Calculated properties

Ba2BiVO6 (space group Cmc2_1)
functional: r²SCAN
vibrational free energy at 50 K: 55 meV per atom
vibrational free energy at 100 K: 51 meV per atom
vibrational free energy at 200 K: 35 meV per atom
vibrational free energy at 298 K: 11 meV per atom
vibrational free energy at 600 K: -102 meV per atom
vibrational free energy at 1000 K: -308 meV per atom

strontium hexaboride (space group Pm-3m)
functional: r²SCAN
vibrational free energy at 50 K: 114 meV per atom
vibrational free energy at 100 K: 113 meV per atom
vibrational free energy at 200 K: 109 meV per atom
vibrational free energy at 298 K: 100 meV per atom
vibrational free energy at 600 K: 46 meV per atom
vibrational free energy at 1000 K: -74 meV per atom